Computed values

Calculations on CrSe (F-43m) with PBE yield a cell volume V of 195.9 Å³, a number of formula units Z of 4 and a volume per atom of 24.49 Å³.
Calculations on spinel Y2CdS4 (Fd-3m) with LDA yield a unit-cell volume (Z = 8) of 1344 Å³ and a volume per atom of 23.99 Å³.
Calculations on triclinic Cd3MgSi4As8 (P1, no. 1) with HSEsol yield a volume of the unit cell of 372.8 Å³ and a number of atoms in the cell of 16.
With SevenNet-l3i5+D3(BJ) (machine-learned potential), we obtain for B1 SrO a unit-cell volume (Z = 4) of 137.3 Å³ and a volume per atom of 17.17 Å³.
With PBE, we obtain for tetragonal NbRuSr2O6 (P4/mmm, no. 123) a cell volume V of 129.7 Å³ and a number of atoms in the cell of 10.
With r2SCAN+rVV10, we obtain for monoclinic Bi2Se3 (C2/m, no. 12) a cell volume of 575.6 Å³ and a number of atoms in the cell of 20.
With r2SCAN, we obtain for Gd2O2(CN2) (P63/mmc) a cell volume of 203.4 Å³, a number of atoms in the cell of 14 and a volume per atom of 14.53 Å³.
With PBE, we obtain for YLuTa2O8 (C2) a unit-cell volume of 297.4 Å³ and a number of atoms in the cell of 24.